GAM gives La5PSb4 (I4/mmm) (+1.2% biaxial strain in the (001) plane) an electronic density of states near the Fermi level (within about 0.2 eV) of 0.118 states/eV per atom, an elastic strain energy of 1.689 meV atom⁻¹ and a mean in-plane stress σ∥ (positive = tensile) of 1.218 GPa.

r2SCAN+rVV10 gives Ta4WCr (P4/mmm) an electronic density of states near the Fermi level (within about 0.2 eV) of 1.017 states/eV per atom.

LDA predicts that BaPtZnIn (R3m) (+1.5% uniaxial strain along [0001]) has an electronic density of states near the Fermi level (within about 0.2 eV) of 0.486 states/eV per atom, a ⟨vF⟩ of 4.846 10⁵ m/s, an elastic strain energy of 0.714 meV atom⁻¹ and a σ (uniaxial, tension positive) of 0.783 GPa.

r2SCAN gives Au6BSn2 (Fm-3m) an electronic density of states near the Fermi level (within about 0.2 eV) of 0.296 states/eV per atom.

TM predicts that a (10-10)-oriented surface of Ca2Zn3Al (P6_3/mmc) (14.5 Å thick) (remark: doubtful) has an electronic density of states near the Fermi level (within about 0.2 eV) of 0.374 states/eV per atom.

rev-vdW-DF2 predicts that ZrTa2Se4Te2 (P3m1) (on the lattice of ZrPt2Se4Te2) has an electronic density of states near the Fermi level (within about 0.2 eV) of 0.688 states/eV per atom.

HSE06 gives ScPt6Zn (P4/mmm) an electronic density of states near the Fermi level (within about 0.2 eV) of 0.593 states/eV per atom, an arithmetic mean of the Voigt and Reuss shear moduli of 88.67 GPa, an isotropic Young's modulus in the Voigt–Reuss–Hill (VRH) scheme of 235.3 GPa, a C11 of 311.5 GPa, a C12 of 179.7 GPa and a C13 of 186.7 GPa.

r2SCAN predicts that HfMgTi2Sb2 (I4mm) (using the HfMgTi2Bi2 cell parameters) (remark: doubtful: the average over energy may be far from the value at the Fermi level itself, and can even change the other way) has an electronic density of states near the Fermi level (within about 0.2 eV) of 0.777 states/eV per atom.

PBEsol+D3(BJ) gives beta1-Cu3Al (Fm-3m) (+2% (111) biaxial strain) an electronic density of states near the Fermi level (within about 0.2 eV) of 0.263 states/eV per atom, a ⟨vF⟩ of 11.79 10⁵ m/s, an elastic strain energy of 10.84 meV atom⁻¹ and a mean in-plane stress σ∥ (positive = tensile) of 7.357 GPa.

SG4 predicts that the (110) surface of TiNb2C2 (C2/c) (17.8 Å film) has an electronic density of states near the Fermi level (within about 0.2 eV) of 0.562 states/eV per atom.

vdW-DF-C09 gives a (001) film of VFe2Pt2 (about 8 Å thick ({110} on the underlying tetragonal axes)) (remark: doubtful) an electronic density of states near the Fermi level (within about 0.2 eV) of 1.066 states/eV per atom, an electron spin polarization in an energy window around EF of -35.91 % and a max. atomic spin moment ms of 2.766 μ_B.

LDA predicts that Ta2Nb5 (R-3m) has an electronic density of states near the Fermi level (within about 0.2 eV) of 1.420 states/eV per atom.